Calculated properties

## ordered Mg0.25Cd0.75S (P-43m)
r2SCAN+rVV10 and r2SCAN results
remark: signs depend on the cell's orientation
piezoelectric constant d14: 13.1 pC/N

## AgAlTeS (Cc)
r2SCAN+rVV10 and r2SCAN results
remark: signs depend on the cell's orientation
piezoelectric constant d11: -3.2 pC/N
piezoelectric constant d12: 1.4 pC/N
piezoelectric constant d13: 2.3 pC/N
piezoelectric constant d15: -10.2 pC/N
piezoelectric constant d24: 9.5 pC/N
piezoelectric constant d26: 5.0 pC/N

## Zn2SiSe4 (I-42m)
DFT (r2SCAN) results
remark: signs depend on the cell's orientation
piezoelectric constant d14: 1.3 pC/N
piezoelectric constant d36: 3.9 pC/N

## ordered Hg0.2Cd0.8S (R3m)
r2SCAN+rVV10 and r2SCAN results
remark: signs depend on the cell's orientation
piezoelectric constant d15: -10.0 pC/N
piezoelectric constant d22: -7.7 pC/N
piezoelectric constant d31: -4.7 pC/N
piezoelectric constant d33: 9.4 pC/N

## Ca2Ga2SiO6(OH)2 (I-42m)
DFT (r2SCAN) results
remark: signs depend on the cell's orientation
piezoelectric constant d14: -4.4 pC/N
piezoelectric constant d36: -2.3 pC/N

## magnesium dititanate (Cmc2_1)
DFT (r2SCAN) results
remark: signs depend on the cell's orientation
piezoelectric constant d15: -2.0 pC/N
piezoelectric constant d24: -5.2 pC/N
piezoelectric constant d31: -5.0 pC/N
piezoelectric constant d32: 6.9 pC/N
piezoelectric constant d33: -3.1 pC/N

## wurtzite zinc sulphide (P6_3mc)
DFT (r2SCAN) results
remark: signs depend on the cell's orientation
piezoelectric constant d15: -3.7 pC/N
piezoelectric constant d31: -1.2 pC/N
piezoelectric constant d33: 1.9 pC/N

## BaInAlF6 (P3m1)
DFT (r2SCAN) results
remark: signs depend on the cell's orientation
piezoelectric constant d15: -0.2 pC/N
piezoelectric constant d22: -25.8 pC/N
piezoelectric constant d31: -0.4 pC/N
piezoelectric constant d33: 26.6 pC/N

## BaSi7P10 (P1)
DFT (r2SCAN) results
remark: signs depend on the cell's orientation
piezoelectric constant d31: 0.1 pC/N
piezoelectric constant d32: 1.7 pC/N
piezoelectric constant d33: -2.6 pC/N
piezoelectric constant d34: -2.2 pC/N
piezoelectric constant d35: -2.2 pC/N
piezoelectric constant d36: -2.8 pC/N

## ordered GaSb0.125As0.875 (F-43m)
DFT (r2SCAN) results
remark: signs depend on the cell's orientation
piezoelectric constant d14: 4.7 pC/N

## AgGaGeO4 (I-4)
DFT (r2SCAN) results
remark: signs depend on the cell's orientation
piezoelectric constant d14: -7.4 pC/N
piezoelectric constant d15: -6.7 pC/N
piezoelectric constant d31: -4.7 pC/N
piezoelectric constant d36: -14.2 pC/N

## CuAu-ordered GaAs0.5P0.5 (P-4m2)
DFT (r2SCAN) results
remark: signs depend on the cell's orientation
piezoelectric constant d15: -3.0 pC/N
piezoelectric constant d31: -1.4 pC/N

## Mn2TiSnO6 (R3)
r2SCAN+U and HSE06 results
remark: signs depend on the cell's orientation
piezoelectric constant d11: 1.3 pC/N
piezoelectric constant d14: 0.0 pC/N
piezoelectric constant d15: 7.2 pC/N
piezoelectric constant d22: 2.5 pC/N
piezoelectric constant d31: -1.1 pC/N
piezoelectric constant d33: 7.2 pC/N